Compound & Space group & Functional & Remark & Result \\
\hline
Bi11SnF36 & C2 & r²SCAN0 & - & cell volume (96 atoms) 1227 Å³ \\
Tl & P63/mmc & LDA & - & cell volume 54.50 Å³; number of atoms in the cell 2 \\
LaRhIn5 & P4/mmm & PBEsol & - & cell volume 164.3 Å³; number of atoms in the cell 7; volume per atom 23.48 Å³ \\
rhombohedral ordered W$_{0.875}$Mo$_{0.125}$ & R$\bar{3}$m, No. 166 & r2SCAN & - & cell volume (hexagonal axes) 762.2 Å³; number of atoms in the cell 48; volume per atom 15.88 Å³ \\
ZnAs2 & C2221 & r2SCAN & - & cell volume 291.5 Å³; number of atoms in the cell 12 \\
Rb3Li2PbCl9 & P-3m1 & r²SCAN+rVV10 & - & cell volume 398.7 Å³; number of atoms in the cell 15 \\
cubic GaCoRuHf & F$\bar{4}$3m, No. 216 & HSE06 & - & cell volume 227.9 Å³; number of atoms in the cell 16; volume per atom 14.24 Å³ \\
cotunnite-type BaF$_2$ & - & SevenNet-l3i5 (machine-learned potential) & - & cell volume 225.9 Å³; number of formula units Z 4 \\
normal spinel Ga$_2$MgO$_4$ & - & PBEsol & - & cell volume 585.4 Å³; number of formula units Z 8; volume per atom 10.45 Å³ \\
cubic TlBH$_4$ & F$\bar{4}$3m, No. 216 & r²SCAN+rVV10 & - & cell volume 302.2 Å³; number of formula units Z 4 \\
tetragonal CuCo$_4$Sc$_5$ & P4/mmm, No. 123 & r²SCAN+rVV10 & - & cell volume 151.5 Å³; number of atoms in the cell 10 \\
hexagonal InZnLa & P6$_3$/mmc, No. 194 & r2SCAN & - & cell volume 310.8 Å³; number of formula units Z 4; volume per atom 25.90 Å³ \\
tetragonal AlZnPdRh & P4mm, No. 99 & LDA & - & cell volume 52.66 Å³; number of atoms in the cell 4 \\
tetragonal HgFe$_2$Y$_3$ & P4/mmm, No. 123 & HSE06 & not the ground state; doubtful & cell volume 142.7 Å³; number of atoms in the cell 6 \\
tetragonal ZnSO$_4$ & I$\bar{4}$, No. 82 & TPSS & - & cell volume (12 atoms) 193.0 Å³ \\
rutile NbO2 & P42/mnm & SevenNet-0 (machine-learned potential) & - & cell volume (6 atoms) 73.30 Å³; volume per atom 12.22 Å³ \\
tetragonal Hf$_3$Ge & P4$_2$/n, No. 86 & r2SCAN & - & cell volume 647.7 Å³; number of formula units Z 8; volume per atom 20.24 Å³ \\
L12 Pt$_3$Ti & Pm$\bar{3}$m, No. 221 & PBE & - & cell volume 61.46 Å³; number of formula units Z 1 \\
tetragonal NiHfSi & P4/nmm, No. 129 & r2SCAN & - & cell volume (Z = 2) 87.87 Å³ \\
LaAsTe & Pnma & r2SCAN & - & cell volume (Z = 4) 346.9 Å³ \\
tetragonal AgSbS$_2$ & P4mm, No. 99 & rMS-RPBEl & - & cell volume (Z = 1) 90.55 Å³; volume per atom 22.64 Å³ \\
GaAlN2 & R-3m & PET-OMAD-S (machine-learned potential) & - & cell volume (hexagonal axes) 212.4 Å³; number of formula units Z 6 \\
trigonal CuLi$_2$ClBr$_2$ & P3m1, No. 156 & PBE+D3(BJ) & - & cell volume (6 atoms) 109.3 Å³; volume per atom 18.21 Å³ \\
orthorhombic Mn$_2$BiO$_5$ & Pbam, No. 55 & PBE0 & - & cell volume (Z = 4) 370.9 Å³ \\